compound & symmetry & case & functional & remark & result \\
\hline
C12H8F2N2 & P2_1/c, No. 14 & - & r2SCAN+rVV10 & - & bulk modulus 13 GPa \\
LuMo(PO4)3 & R-3, No. 148 & - & r2SCAN meta-GGA & - & mass density 3.66 g cm⁻³; energy relative to competing phases 21 meV/atom; atomisation energy per atom 5.74 eV atom⁻¹ \\
Pm-3m ScPt3(110) on Pm-3m LaPb3(110) & - & - & r2SCAN+rVV10 & - & work of separation W_sep 3.02 J/m^2; smallest cross-interface atomic separation 2.69 Å; work function of ScPt3 minus that of LaPb3 1.49 eV \\
Ho4BS3 & R-3m, No. 166 & - & DFT-LDA & - & mass density 8.38 g cm⁻³; energy relative to competing phases 123 meV/atom; N(EF) 0.67 per eV per atom \\
BaLuP2O8 & P-3m1, No. 164 & at p = 4 GPa & r2SCAN meta-GGA & - & lattice parameter along the a axis 5.288 Å; unit-cell parameter c 7.364 Å; mass density 4.677 g cm⁻³; avg. NN distance rNN 1.684 Å; min. O–1NN distance 1.527 Å; maximum first-shell O–neighbour separation r_max 1.527 Å \\
B2 BaTe & - & negative charge carriers (e⁻) & HSE06 + spin-orbit coupling & - & Seebeck coefficient at 600 K and a carrier concentration of 1e+18 cm⁻³ -543 μV K⁻¹; Seebeck coefficient at 600 K and a carrier concentration of 1e+19 cm⁻³ -346 μV K⁻¹; Seebeck coefficient at 600 K and a carrier concentration of 1e+20 cm⁻³ -167 μV K⁻¹; Seebeck coefficient at 600 K and a carrier concentration of 1e+21 cm⁻³ -69 μV K⁻¹ \\
Ca3LaIn4 & R-3m, No. 166 & - & r2SCAN meta-GGA & - & atomic volume 29 Å3/atom \\
TiVAu & P4/nmm & - & r2SCAN meta-GGA & - & optical reflectivity R at 450 nm 57 %; optical reflectivity R at 550 nm 53 %; optical reflectivity R at 633 nm 54 %; optical reflectivity R at 650 nm 54 % \\
AgZn2GaO4 & I-42m, No. 121 & - & r2SCAN + spin-orbit coupling & The undoped crystal's own electrons and holes change the coefficient by 10 μV/K or more up to 10¹⁹ per cm³ at 600 K and up to 10²⁰ at 900 K, and the second set's often at heavier doping and lower temperature too. Those values, of which some even have their sign reversed, hang on the gap, and on giving electrons and holes the same relaxation time. r2SCAN usually makes a gap too narrow. HSE06 gives these bands a gap of 1.60 eV & S (undoped, τ ∝ 1/DOS, 300 K) -648 μV K⁻¹; S (undoped, τ ∝ 1/DOS, 600 K) -284 μV K⁻¹; S (undoped, τ ∝ 1/DOS, 900 K) -178 μV K⁻¹ \\
LaCsSeTe & R3m, No. 160 & - & BLYP & - & single-crystal elastic constant C13 13.64 GPa; single-crystal elastic constant C33 41.06 GPa; single-crystal elastic constant C44 12.81 GPa; ν (Hill average) 0.257; longitudinal sound speed in the polycrystalline material 3.023 km s⁻¹; isotropic aggregate VS 1.729 km s⁻¹ \\
CuBiW2O8 & P1, No. 1 & -1% biaxial strain parallel to (001) & r2SCAN meta-GGA & - & strain energy per atom 1.587 meV/atom; average in-plane stress (σxx + σyy)/2 (tensile > 0) -1.909 GPa \\
Cs2Pa2Se5 & Cmce & - & r2SCAN+rVV10 & - & atomic volume 31 Å3/atom \\
Ti2TaAu & P4/mmm & - & r2SCAN meta-GGA & - & bare intraband plasma frequency ħω_p 5.16 eV; smallest principal value of unscreened ħω_p 4.18 eV; lowest plasmon energy 13.94 eV; −ε1/ε2 at 633 nm 0.19; solar-weighted absorptance of an optically thick sample 39 %; fraction of daylight transmitted by a 10-nm-thick film 25 % \\
CaAgSbTe3 & P2_1/m, No. 11 & lithium-on-calcium substitution, at the chemical potential limit most favorable to the defect & r2SCAN+rVV10 with HSE06 band edges & - & formation energy with the Fermi level at midgap -0.20 eV \\
SrCaMnGaO5 & C2, No. 5 & - & r2SCAN+U & - & band gap pressure coefficient 11.5 meV/GPa; computed band gap volume deformation potential -1.52 eV; computed aV (lowest direct gap) -1.96 eV; logarithmic volume derivative of the magnetic moment 0.23; bulk modulus under hydrostatic loading 132 GPa \\
Li3TlIn2O6 & C2/m, No. 12 & - & r2SCAN meta-GGA & - & me* 0.37 m_e \\
Eu2AgGa7 & P-4m2, No. 115 & - & r2SCAN meta-GGA & - & Eu 5d contribution to N(EF) in states per eV per Eu atom 0.27; Eu 4f contribution to N(EF) in states per eV per Eu atom 0.55; Ag 4d contribution to N(EF) in states per eV per Ag atom 0.061; Ga 4s contribution to N(EF) in states per eV per Ga atom 0.027; Ga 4p contribution to N(EF) in states per eV per Ga atom 0.19 \\
Sr3Ca2YTe6 & C2/m, No. 12 & - & r2SCAN+rVV10 & - & total DOS at the Fermi energy calculated with SOC 0.23 per eV per atom \\
Sc2MgCo2 & Immm, No. 71 & - & r2SCAN meta-GGA & - & magnetic moment per atom 0.0 μ_B/atom \\
CeBr2Cl2 & P2/c, No. 13 & - & r2SCAN+rVV10 & - & zz component of the Cl electric-field-gradient tensor in its principal axis system -4.60 ×10²¹ V/m²; Cl-site field-gradient asymmetry parameter 0.49; absolute value of eQV_zz/h at the chlorine nucleus 9.09 MHz; Cl NQR frequency ν_NQR (highest line) 4.73 MHz \\
Cs2Te2 & Pbam, No. 55 & - & r2SCAN+rVV10 & - & rms displacement u_rms of Cs along [100] at T = 298 K 0.158 Å; root-mean-square displacement of cesium atoms along b at 298 K 0.149 Å; √⟨u_c²⟩ of Cs at 298 K 0.168 Å; rms displacement u_rms of Te along [100] at T = 298 K 0.160 Å; root-mean-square displacement of tellurium atoms along b at 298 K 0.148 Å; √⟨u_c²⟩ of Te at 298 K 0.143 Å \\
LaPdAl2 & Cmcm, No. 63 & - & r2SCAN meta-GGA & - & plasma energy ħω_p 3.75 eV; Fermi-surface rms average of vF 4.95 ×10⁵ m/s; ρλ 18.9 ×10⁻¹⁶ Ω m²; ħω_p,min 3.24 eV; plasma frequency along the direction where it is highest 4.36 eV; figure of merit ρλ along the optimal transport axis 14.3 ×10⁻¹⁶ Ω m² \\
dmitryivanovite (CaAl2O4) & - & Al 2p3/2 core electrons & HSE06 hybrid DFT & - & electron binding energy with the valence band edge Ev taken as zero 70.24 eV \\
MgHgGe2P4 & I-4, No. 82 & - & GGA-PBEsol & - & atomic volume 22 Å3/atom \\
K(NH3)2I & C2/c & - & r2SCAN+rVV10 & - & atomic volume 14 Å3/atom \\
Y3BiO3 & C2/m, No. 12 & negative charge carriers (e⁻) & r2SCAN + spin-orbit coupling & The undoped crystal's own electrons and holes change the coefficient by 10 μV/K or more up to 10¹⁹ per cm³ at 600 K and up to 10²⁰ at 900 K, and the second set's often at heavier doping and lower temperature too. Those values, of which some even have their sign reversed, hang on the gap, and on giving electrons and holes the same relaxation time. r2SCAN usually makes a gap too narrow. HSE06 gives these bands a gap of 0.70 eV & Seebeck coefficient at 600 K and a carrier concentration of 1e+18 cm⁻³ 344 μV K⁻¹; Seebeck coefficient at 600 K and a carrier concentration of 1e+19 cm⁻³ -90 μV K⁻¹; Seebeck coefficient at 600 K and a carrier concentration of 1e+20 cm⁻³ -328 μV K⁻¹; Seebeck coefficient at 600 K and a carrier concentration of 1e+21 cm⁻³ -140 μV K⁻¹ \\
NiGaGe & R-3m, No. 166 & - & r2SCAN meta-GGA & - & E_f -0.3 eV atom⁻¹ \\
LaY2Pd9 & R-3m, No. 166 & - & r2SCAN meta-GGA & - & number of electrons in occupied 4d states per Pd atom 9.3; occupied Pd 4d band center relative to the Fermi level -2.88 eV \\
C12H16AuNS & P-1, No. 2 & - & r2SCAN+rVV10 & - & mean Bader atomic volume of nitrogen 16.4 Å3; mean Bader atomic volume of hydrogen 6.6 Å3; mean Bader atomic volume of gold 30.0 Å3; mean Bader atomic volume of carbon 9.8 Å3; mean Bader atomic volume of sulfur 25.9 Å3 \\
ScZn12 on GaN(10-10) & - & - & r2SCAN meta-GGA & - & interfacial energy per unit area (γ_int) 0.98 J/m^2 \\
MnP-type PdSi & Pnma, No. 62 & at 600 kelvin & r2SCAN meta-GGA & - & 50% thermal conductivity accumulation frequency 63 cm⁻¹; 90% thermal conductivity accumulation frequency 151 cm⁻¹ \\
Ba4B2ON4 & Cmce, No. 64 & cobalt-on-barium substitution, site (0, 0.19, 0.31), multiplicity 8, Wyckoff letter f & r2SCAN with HSE06 band edges & - & ZPL (h⁺ capture at q = -1) 2.29 eV; Franck-Condon shift dFC for capture of a hole by a center of charge -1 1.05 eV; mean phonon energy ħω for hole capture at q = -1 52 meV; HR factor S, lower limit (h⁺ capture, charge state -1) 20.3; classical activation energy for non-radiative capture of a hole by the defect with charge -1 0.37 eV; PL peak position for radiative hole capture by the -1 charge state 1.24 eV \\